Simulation summary

compound & space group & experimental value & method & remark & result \\
\hline
Ag2CdGeTe3Se & Cm & - & r2SCAN+rVV10 & - & formation energy relative to the convex hull 27 meV atom⁻¹; E$_{coh}$ per atom 2.95 eV per atom; density 5.95 g cm⁻³; spin-orbit-corrected formation energy per atom -0.198 eV per atom \\
FrK2Yb(PO4)2 & P-3m1 & - & r2SCAN & - & formation energy relative to the convex hull 0.0 meV atom⁻¹; density 4.98 g cm⁻³; spin-orbit-corrected formation energy per atom -2.729 eV per atom \\
ErSF & P4/nmm, #129 & density 7.63 g/cm³ (tetragonal PbFCl type, X-ray density) & r2SCAN & 4f levels left out & formation energy relative to the convex hull 0.0 meV atom⁻¹; density 7.74 g cm⁻³ \\
AgNbF$_6$ & P$\bar{3}$1c, #163 & - & r2SCAN & - & formation energy relative to the convex hull 6 meV atom⁻¹; E$_{coh}$ per atom 4.68 eV per atom; density 4.03 g cm⁻³ \\
KWF$_5$ & C2/c, #15 & - & r2SCAN+U & - & formation energy relative to the convex hull 16 meV atom⁻¹; density 3.98 g cm⁻³ \\
NaP$_{15}$ & P$\bar{1}$, #2 & - & r2SCAN+rVV10 & - & formation energy relative to the convex hull 0.0 meV atom⁻¹; E$_{coh}$ per atom 3.50 eV per atom; density 2.36 g cm⁻³ \\
LiAl(SeO$_4$)$_2$ & C2/m, #12 & - & r2SCAN & - & formation energy relative to the convex hull 10 meV atom⁻¹; E$_{coh}$ per atom 4.20 eV per atom; density 3.83 g cm⁻³ \\
CsZnGaAs$_2$ & C2/m, #12 & - & r2SCAN+rVV10 & - & formation energy relative to the convex hull 54 meV atom⁻¹; E$_{coh}$ per atom 2.81 eV per atom; density 5.01 g cm⁻³ \\